Q: What does r2SCAN meta-GGA give for TiNiIr2 in P4/mmm, no. 123?
A: The net moment per formula unit is 0.00 μB.